Compound & Space group & System & Functional & Remark & Result \\
\hline
KCaBr3 & Cmcm & -2.25% biaxial strain in the (001) plane, other dimensions held & HSE06+BSE & - & binding energy of the first direct exciton 0.826 eV; lowest dipole-allowed exciton energy 4.964 eV; refractive index at 589 nm including excitonic effects 1.925 \\
monoclinic Bi$_{2}$Ca$_{6}$AsP & P2$_{1}$/c & substitutional carbon on the bismuth site ($\mathrm{C_{Bi}}$) & r²SCAN+rVV10 with HSE06 band edges & - & number of unpaired electrons in the +3 charge state 2; number of unpaired electrons in the +2 charge state 1; number of unpaired electrons in the +1 charge state 0.00; number of unpaired electrons in the 0 charge state 1; number of unpaired electrons in the -1 charge state 0.00 \\
orthorhombic Pt$_{2}$Ni$_{5}$CoFe$_{6}$ & Amm2 & - & DFT-r2SCAN & doubtful: the cell and its end members may not have kept one structure & formation energy referenced to the I4mm phases of Fe$_{3}$Co$_{3}$Pt and Fe$_{3}$Ni$_{3}$Pt 4.271 meV per atom \\
orthorhombic BaSiO$_{3}$ (barium metasilicate) & P2$_{1}$2$_{1}$2$_{1}$ & substitutional sulfur on the oxygen site ($\mathrm{S_{O}}$) (site 2 of 3), substitution level 1/24 & DFT-HSE06 & - & energy of substitution 2.8 eV \\
monoclinic Nb$_{2}$BaFr$_{2}$O$_{7}$ & C2/m & - & DFT-r2SCAN & - & enthalpy of formation -2.8 eV/atom \\
ScAlO3 & P21/m & - & DFT-r2SCAN & - & phonon contribution to the Helmholtz free energy (T = 50 K) 81 meV per atom; phonon contribution to the Helmholtz free energy (T = 100 K) 81 meV per atom; phonon contribution to the Helmholtz free energy (T = 200 K) 76 meV per atom; phonon contribution to the Helmholtz free energy (T = 298 K) 65 meV per atom; phonon contribution to the Helmholtz free energy (T = 600 K) -2 meV per atom; phonon contribution to the Helmholtz free energy (T = 1000 K) -144 meV per atom \\
CsSi(P2O7)F & P21 & at 300 K & DFT-r2SCAN & - & median v$_{g}$ (heat carriers, highest-κ direction) 2.0 km s⁻¹; median relaxation time τ of the heat carriers in the direction of maximum thermal conductivity 1.6 ps \\
monoclinic CuAsO$_{4}$ & C2/m & - & r²SCAN and r²SCAN+rVV10 & - & static dielectric constant 13 \\